ScCrCoB6 (Pmma) was studied in PBE, where its total magnetic moment equals 0.00 μB per formula unit.
CrIr2O7 (No. 4) was studied in r2SCAN+rVV10 (remark: the magnetic order is undecided), where its total spin moment per formula unit equals 0.84 μB.
Within r2SCAN+rVV10, Ni2MnSe3 (No. 193) is found to have a net moment of 0.00 μB/formula unit.
Within PBE, orthorhombic gadolinium orthoaluminate is found to have a total magnetic moment of 0.00 μB per formula unit.
Within B3LYP, Cu2SiS3 (No. 36) is found to have a total magnetic moment of 0.00 μB per formula unit.
holmium ferrite (No. 62) was studied in r2SCAN (remark: in its own antiferromagnetic order; 4f moments left out), where its magnetic moment equals 0.00 μB/formula unit.
KNb6Se8 (No. 147) was studied in r2SCAN, where its total spin moment equals 0.00 μB per formula unit.
Within r2SCAN, Fe4AlSn (No. 216) is found to have a net magnetic moment of 10.51 μB per formula unit.
SrMg2Ge (P4/nmm) was studied in r2SCAN, where its magnetic moment per formula unit equals 0.00 μB.
lithium cerium tetraphosphate (No. 15) was studied in r2SCAN+U, where its total spin moment equals 1.00 μB per formula unit.
BaLaMnO4 (No. 107) was studied in r2SCAN, where its magnetic moment equals 4.00 μB/formula unit.
Within r2SCAN, Fr2AmF8 (No. 139) is found to have a total spin moment of 3.00 μB per formula unit.
Within r2SCAN, Zr5Pb3S (No. 193) is found to have a total spin moment of 0.00 μB/formula unit.
NdHfAl2 (No. 164) was studied in r2SCAN (remark: 4f moments left out), where its net moment equals 0.00 μB/formula unit.
CaVMoO6 (Cm) was studied in r2SCAN (remark: the magnetic order is undecided), where its magnetic moment per formula unit equals 1.00 μB.
Within r2SCAN, GaTiTaO6 (No. 102) is found to have a magnetic moment per formula unit of 0.00 μB.
Rb4Ga4SiBr12 (No. 1) was studied in r2SCAN+rVV10, where its magnetic moment equals 0.00 μB per formula unit.
manganese fluorotitanate (No. 148) was studied in AM05 (remark: other calculations of this phase find no net moment), where its magnetic moment per formula unit equals 5.00 μB.
AgAuTe (No. 7) was studied in r2SCAN+rVV10, where its net magnetic moment equals 0.00 μB per formula unit.
BeMn3O6 (No. 146) was studied in TPSS (remark: another spin order may be lower), where its total magnetic moment equals 1.0 μB/formula unit.
CsHgBi3 (Cmcm) was studied in r2SCAN+rVV10, where its magnetic moment equals 0.00 μB per formula unit.
CaMnFeO4 (No. 174) was studied in r2SCAN+U, where its total spin moment per formula unit equals 1.00 μB.
Within vdW-DF-cx, FeZnPb2O6 (No. 146) (remark: other calculations of this phase find no net moment) is found to have a magnetic moment of 4.10 μB per formula unit.
Within r2SCAN+rVV10, RbSnBrF2 (P21/m) is found to have a net magnetic moment of 0.00 μB per formula unit.
Pd3AuSn2Sb6 (No. 148) was studied in r2SCAN, where its total magnetic moment equals 0.00 μB/formula unit.
Within r2SCAN, IrZn3 (No. 139) is found to have a total magnetic moment of 0.00 μB/formula unit.
Within r2SCAN, GdCuAu (No. 62) is found to have a magnetic moment of 7.48 μB per formula unit.
GdAg2Si2 (No. 139) was studied in r2SCAN, where its total magnetic moment equals 0.00 μB per formula unit.
Within HSE06+D3, CuAt (No. 216) is found to have a magnetic moment of 0.00 μB per formula unit.
Within r2SCAN+rVV10, PdIn2Se4 (No. 2) is found to have a magnetic moment of 0.00 μB per formula unit.
barium monogermanide (No. 14) was studied in r2SCAN, where its net moment per formula unit equals 0.00 μB.
Within HSE06, CeCuSi (No. 194) is found to have a net moment of 1.02 μB/formula unit.